Simulation summary

[r²SCAN+rVV10] HfSiON glass (32.3 at.% Hf, 2.8 at.% Si, 54.5 at.% O and 10.4 at.% N) (remark: a learned potential made the glass): vibrational entropy S_vib at 300 K = 2.41 k_B per atom, zero-point energy = 70.4 meV atom⁻¹
[r2SCAN] SrSnN in No. 129: E_hull = 53 meV atom⁻¹, cohesive energy = 3.86 eV/atom, total DOS at the Fermi energy = 0.18 per eV per atom, unrenormalised electronic heat capacity coefficient = 1.29 mJ/(mol K²), density ρ = 5.76 g/cm3, ΔEf with SOC = -0.574 eV/atom
[PBEsol+DMFT] HfPtVS6 in No. 149: linear specific heat coefficient γ = 56.745 mJ/(mol K²)
[r2SCAN] Pd2Al3Sn in No. 224: linear CTE α_avg (300 K) = 10.34 ×10⁻⁶ K⁻¹, Grüneisen coefficient at a temperature of 300 K = 1.731, Cp (300 K) = 143.10 J/(mol K), S(298.15 K) = 188.46 J/(mol K)
[r²SCAN+rVV10, harmonic] Nb2PSe2 in P63/mmc: upper bound over lower bound of the lowest forbidden phonon frequency range (DFT-r2SCAN, 1 if there is none) = 1.12, zero-point energy (r2SCAN) = 38.7 meV atom⁻¹, lattice vibrational entropy (r2SCAN, T = 298 K) = 141.5 J/(mol K)
[r2SCAN] La3Rh4In4 in No. 71: E_hull = 46 meV atom⁻¹, cohesive energy = 4.66 eV/atom, total DOS at the Fermi energy = 0.52 per eV per atom, unrenormalised electronic heat capacity coefficient = 13.5 mJ/(mol K²), density ρ = 8.62 g/cm3
[PBEsol+DMFT] Co2PdNi2(001) surface in No. 139, 8.8 Å film: linear specific heat coefficient γ = 236.90 mJ/(mol K²)
[r2SCAN] Ca2Ni3P4 in P-4m2: E_hull = 22 meV atom⁻¹, cohesive energy = 4.43 eV/atom, total DOS at the Fermi energy = 0.45 per eV per atom, unrenormalised electronic heat capacity coefficient = 9.45 mJ/(mol K²), density ρ = 4.58 g/cm3
[r²SCAN, harmonic] gamma-CuI: upper bound over lower bound of the lowest forbidden phonon frequency range (DFT-r2SCAN, 1 if there is none) = 1, zero-point energy (r2SCAN) = 18.8 meV atom⁻¹, lattice vibrational entropy (r2SCAN, T = 298 K) = 92.0 J/(mol K) [experimental value: standard entropy = 96.6 J/(mol K) (zincblende)]
[PBEsol+DMFT] CsCoS2 in No. 71, -3.6% uniaxial strain along [001], other dimensions held: linear specific heat coefficient γ = 21.492 mJ/(mol K²)
[r2SCAN] Hf2TiTaN in No. 123: E_hull = 99 meV atom⁻¹, cohesive energy = 6.80 eV/atom, total DOS at the Fermi energy = 0.56 per eV per atom, unrenormalised electronic heat capacity coefficient = 6.60 mJ/(mol K²), density ρ = 12.11 g/cm3, ΔEf with SOC = -0.770 eV/atom
[r2SCAN] Pt6CuGa in No. 225: E_hull = 35 meV atom⁻¹, cohesive energy = 5.38 eV/atom, total DOS at the Fermi energy = 0.99 per eV per atom, unrenormalised electronic heat capacity coefficient = 18.72 mJ/(mol K²), density ρ = 18.41 g/cm3, ΔEf with SOC = -0.253 eV/atom